With r2SCAN, we obtain for CrB-type YSi (No. 63) ((100) biaxial strain, ε∥ = +3%, ε⊥ = 0) a density of states within about 0.2 eV of the Fermi level of 0.515 states/eV per atom, a mean Fermi velocity of 4.560 10⁵ m/s, an energy relative to the unstrained cell of 25.36 meV/atom and a mean in-plane stress, positive in tension of 5.750 GPa.
Calculations on Br9 O4 Pb8 Tl1 (No. 85) with r²SCAN+rVV10 yield a formation energy of -1.19 eV per atom.
With HSE06, we obtain for ZnNiCr4O8 (Cm) a calculated least direct gap of 3.90 eV.
With PBEsol, we obtain for ReCoIn (I4mm) a longitudinal speed of sound in a polycrystal of 4.630 km/s, a transverse speed of sound in a polycrystal of 2.274 km/s and an elastic Debye temperature of 310.8 K.
With HSE06+D3, we obtain for C4H6I2N2Zn (No. 63) (pressure: 8 GPa) a longest distance from N to its first shell of neighbours of 1.146 Å and a change in volume of -30.23 %.
With r²SCAN with HSE06 band edges, we obtain for Va_Ag in Ag1 P1 S4 Zn1 (No. 33) (remark: further charges may be stable) a transition level above valence band (+1/0) of 0.41 eV, a transition level below conduction band (+1/0) of 2.98 eV, a transition level above valence band (0/-1) of 0.52 eV and a transition level below conduction band (0/-1) of 2.87 eV.
Calculations on Ru9 V2 W1 (No. 160) with r2SCAN yield a unscreened plasma energy of free electrons of 4.23 eV, a lowest plasmon of 10.71 eV, a plasmonic quality −ε1/ε2 at 633 nm of 0.06, a sunlight absorbed by an opaque piece of 29 %, a daylight through a 10 nm film of 8 % and a width of hyperbolic range of 0.00 eV.
Calculations on Hf1 Mg1 Mn1 S4 (No. 74) with r2SCAN yield an electron effective mass of 0.58 electron masses.
Calculations on Al2 O12 P3 Rb3 (No. 36) with r2SCAN (remark: without LO-TO splitting) yield a highest zone-center phonon of 1208 cm⁻¹.
Calculations on V2W3Mo (C2/m) with r2SCAN yield an interband ε2 (3 eV) of 22 and an interband ε2 (5 eV) of 20.
With r²SCAN+rVV10, we obtain for SrGdAuTe2Se (Cmcm) an energy above hull of 54 meV/atom, a cohesive energy of 4.43 eV/atom, a density of 7.56 g/cm³ and a formation energy with spin-orbit coupling of -1.463 eV/atom.
With r2SCAN, we obtain for C1 Ge2 Si2 (No. 160) a lowest optical phonon at the zone centre (negative if imaginary) of 55.38 cm⁻¹.
With r²SCAN and r²SCAN+rVV10, we obtain for Cu(C4H4N2)(SCN) (No. 4) (remark: signs depend on the cell's orientation) a Pockels coefficient (r32) of -5.94 pm/V, a Pockels coefficient (r22) of 4.16 pm/V, a Pockels coefficient (r43) of -3.31 pm/V, a Pockels coefficient (r12) of -2.17 pm/V, a Pockels coefficient (r61) of 2.01 pm/V and a Pockels coefficient (r52) of -1.21 pm/V.
Calculations on Bi1 O12 Pa3 Tl4 (No. 229) with r²SCAN shifted to the HSE06 gap yield a refractive index at long wavelengths of 2.39, an electronic permittivity of 5.71, a refractive index at 589 nm of 2.54, an onset of direct absorption at 1 per μm of 1.82 eV, a calculated onset above band gap of 0.03 eV and an onset of direct absorption at 10 per μm of 3.70 eV.
Calculations on As2 Cd1 Sn2 (No. 166) ([11-20]–[1-100] shear strain: +3%) with r2SCAN yield a lowest optical phonon at the zone centre (negative if imaginary) of 58.29 cm⁻¹.
As measured, CaMoO4 (I41/a) has a shear modulus of 40 GPa (tetragonal, single crystal, 298 K, Hill average of single-crystal constants, adiabatic, ultrasonic pulse), a Young's modulus of 103 GPa, a Poisson's ratio of 0.29, a C11 of 144 GPa (powellite, single crystal, 298 K), a C12 of 64.8 GPa (single crystal, 293 K) and a C13 of 44.6 GPa (single crystal). With MS2, we obtain for powellite (CaMoO4) an isotropic shear modulus of 38.5 GPa, an isotropic Young's modulus of 99.9 GPa, an isotropic Poisson's ratio of 0.296, an elastic constant C11 of 146 GPa, an elastic constant C12 of 63.7 GPa and an elastic constant C13 of 48.8 GPa.
Calculations on Ca1 Cs1 P1 Se4 (No. 11) with r²SCAN+rVV10 yield a hole mass (along b) of 0.58 m_e, a hole mass (at 3° from a) of 3.9 m_e and a hole mass (at 3° from the normal to the ab plane) of 20 m_e.
Calculations on Ga3 Ge1 Mn4 Rh8 (No. 166) with r2SCAN yield a volume of 13.7 Å³ per atom.
With r²SCAN+rVV10 shifted to the HSE06 gap, we obtain for C11H15ClN2O2 (No. 11) a refractive index at long wavelengths of 1.82, an electronic permittivity of 3.32, a refractive index at 589 nm of 1.95, a birefringence at long wavelengths of 0.410, a birefringence at 589 nm of 0.615 and an onset of direct absorption at 1 per μm of 2.60 eV.
With r²SCAN+rVV10, we obtain for F6 Ga2 Hf1 (No. 164) a nearest neighbours (Hf–F) of 2.00 Å and a nearest neighbours (Ga–F) of 2.11 Å.
Calculations on TaRhNi2 (P4/mmm) with r²SCAN+SOC yield a density of states within about 0.2 eV of the Fermi level of 0.287 states/eV per atom.
With r²SCAN+rVV10, we obtain for R-3m KNdS2(10-14) on F-43m GaAs(110) a work of separation of 0.525 J/m², a shortest distance across of 2.40 Å and an interface dipole of -0.921 eV.
With r²SCAN+rVV10, we obtain for Al1 La2 Se5 (No. 123) a magnetic moment of 0.00 μB per atom.
With PBEsol, we obtain for Mo1 Rh2 Ta1 (No. 123) ((2+2) SL) a density of states within about 0.4 eV of the Fermi level of 0.698 states/eV per atom.
With r2SCAN, we obtain for NZP-type CaZr4(PO4)6 an energy above hull of 0.0 meV/atom, a cohesive energy of 6.26 eV/atom and a density of 3.16 g/cm³.
Calculations on Si4 W3 (No. 139) with r2SCAN yield a formation energy of -0.27 eV per atom.
Calculations on LiAl7 (P4/mmm) with linear response in r²SCAN yield an electron-phonon coupling λ of 0.46.
With r²SCAN + SOC, we obtain for Ag1 Na2 Sb1 (No. 63) a valence spin splitting of 0.00 meV, a valence spin splitting coefficient α of 0.00 eV Å, a conduction spin splitting of 0.00 meV and a conduction spin splitting coefficient α of 0.00 eV Å.
With r2SCAN, we obtain for Pb2(CO3)Cl2 (P4/mbm) an isochoric specific heat at 298 K of 0.285 J/(g K).
With r2SCAN, we obtain for Cu4 Pd1 Pt1 (No. 216) an electrons per atom (filled shells, Pd 4d) of 9.4, a band centre from the Fermi level (filled shells, Pd 4d) of -2.66 eV, an electrons per atom (filled shells, Pt 5d) of 9.2, a band centre from the Fermi level (filled shells, Pt 5d) of -2.87 eV, an electrons per atom (filled shells, Cu 3d) of 9.8 and a band centre from the Fermi level (filled shells, Cu 3d) of -2.91 eV.
With r2SCAN, we obtain for ZrFeSb (P63mc) a shear modulus of 61.2 GPa, a Young's modulus of 155 GPa, a Poisson ratio of 0.26, a density of 7.87 g/cm³, a hydrostatic bulk modulus of 107 GPa and a universal anisotropy index of 0.20.
With ωB97X, we obtain for Br1 Cl1 N1 (No. 2) (+0.8% (100) biaxial strain) a calculated smallest direct gap of 8.236 eV.